Q: What does PBEsol+DMFT give for rhombohedral Ta-Be-Nb compound Ta₂BeNb₃ (R-3m)?
A: The coefficient of the T-linear term in the electronic heat capacity is 13.566 mJ/(mol K²).